Computed values

| Compound | Symmetry | Theory | Result |
|---|---|---|---|
| cubic AgAlCr<sub>4</sub>S<sub>8</sub> | #216 | r²SCAN shifted to the HSE06 gap | long-wavelength limit of the optical refractive index n<sub>∞</sub> 2.83; high-frequency dielectric constant 8.01; real part of the complex refractive index at 589 nm 3.22; direct absorption onset at α = 1 μm⁻¹ 2.39 eV; calculated optical absorption onset relative to E<sub>g</sub> 0.04 eV; direct absorption onset at α = 10 μm⁻¹ 2.70 eV |
| trigonal Sr<sub>3</sub>Al<sub>3</sub>Ge<sub>2</sub>SbO<sub>14</sub> | #150 | r²SCAN shifted to the HSE06 gap | long-wavelength limit of the optical refractive index n<sub>∞</sub> 1.72; high-frequency dielectric constant 2.96; real part of the complex refractive index at 589 nm 1.74; Δn(λ → ∞) 0.018; refractive-index anisotropy at 589 nm 0.019; ν<sub>d</sub> 57 |
| orthorhombic SrBi<sub>2</sub>S<sub>4</sub> | #62 | r²SCAN+rVV10 shifted to the HSE06 gap | long-wavelength limit of the optical refractive index n<sub>∞</sub> 3.05; high-frequency dielectric constant 9.29; real part of the complex refractive index at 589 nm 3.50; Δn(λ → ∞) 0.143; refractive-index anisotropy at 589 nm 0.235; direct absorption onset at α = 1 μm⁻¹ 2.34 eV |
| orthorhombic InGa<sub>4</sub>Te<sub>7</sub> | #31 | r²SCAN+rVV10 shifted to the HSE06 gap | long-wavelength limit of the optical refractive index n<sub>∞</sub> 3.44; high-frequency dielectric constant 11.8; real part of the complex refractive index at 589 nm 3.25; Δn(λ → ∞) 0.072; refractive-index anisotropy at 589 nm 0.178; direct absorption onset at α = 1 μm⁻¹ 0.57 eV |
| C10H18O2 | P21 | r²SCAN+rVV10 shifted to the HSE06 gap | long-wavelength limit of the optical refractive index n<sub>∞</sub> 1.59; high-frequency dielectric constant 2.53; real part of the complex refractive index at 589 nm 1.60; Δn(λ → ∞) 0.047; refractive-index anisotropy at 589 nm 0.049; ν<sub>d</sub> 66 |
| Ra2OIF | C2/m | r²SCAN+rVV10 shifted to the HSE06 gap | long-wavelength limit of the optical refractive index n<sub>∞</sub> 1.84; high-frequency dielectric constant 3.39; real part of the complex refractive index at 589 nm 1.88; Δn(λ → ∞) 0.032; refractive-index anisotropy at 589 nm 0.038; ν<sub>d</sub> 30 |
| monoclinic Ba<sub>2</sub>CrF<sub>6</sub> | #14 | r²SCAN+U shifted to the HSE06 gap | long-wavelength limit of the optical refractive index n<sub>∞</sub> 1.51; high-frequency dielectric constant 2.29; real part of the complex refractive index at 589 nm 1.52; Δn(λ → ∞) 0.028; refractive-index anisotropy at 589 nm 0.030; ν<sub>d</sub> 79 |
| monoclinic C<sub>13</sub>H<sub>18</sub>O<sub>2</sub>S<sub>5</sub> | #15 | r²SCAN+rVV10 shifted to the HSE06 gap | long-wavelength limit of the optical refractive index n<sub>∞</sub> 1.87; high-frequency dielectric constant 3.51; real part of the complex refractive index at 589 nm 1.96; Δn(λ → ∞) 0.355; refractive-index anisotropy at 589 nm 0.458; ν<sub>d</sub> 10 |
| hexagonal YAgO<sub>2</sub> | #194 | r²SCAN shifted to the HSE06 gap | long-wavelength limit of the optical refractive index n<sub>∞</sub> 2.06; high-frequency dielectric constant 4.23; real part of the complex refractive index at 589 nm 2.12; Δn(λ → ∞) 0.068; refractive-index anisotropy at 589 nm 0.088; ν<sub>d</sub> 22 |
| monoclinic BaNp(PO<sub>4</sub>)<sub>2</sub> | #15 | r²SCAN shifted to the HSE06 gap | long-wavelength limit of the optical refractive index n<sub>∞</sub> 1.77; high-frequency dielectric constant 3.15; real part of the complex refractive index at 589 nm 1.80; Δn(λ → ∞) 0.035; refractive-index anisotropy at 589 nm 0.039; ν<sub>d</sub> 50 |
| rhombohedral Ca<sub>2</sub>PbUS<sub>6</sub> | #146 | r²SCAN shifted to the HSE06 gap with spin–orbit coupling | long-wavelength limit of the optical refractive index n<sub>∞</sub> 2.73; high-frequency dielectric constant 7.44; real part of the complex refractive index at 589 nm 3.25; Δn(λ → ∞) 0.031; refractive-index anisotropy at 589 nm 0.047; direct absorption onset at α = 1 μm⁻¹ 1.45 eV |
| rhombohedral K<sub>2</sub>PbTe<sub>3</sub>O<sub>12</sub> | #166 | r²SCAN shifted to the HSE06 gap | long-wavelength limit of the optical refractive index n<sub>∞</sub> 1.87; high-frequency dielectric constant 3.49; real part of the complex refractive index at 589 nm 1.92; Δn(λ → ∞) 0.003; refractive-index anisotropy at 589 nm 0.008; direct absorption onset at α = 1 μm⁻¹ 3.27 eV |